Simulation summary

Ca₂LaN (P4/nmm) / DFT (r2SCAN) / magnetic moment per atom 0.13 μ_B/atom
Nb₃MnB₇ (Cmcm) / DFT (r2SCAN) / maximum ρλ over the transport axes 29.3 ×10⁻¹⁶ Ω m²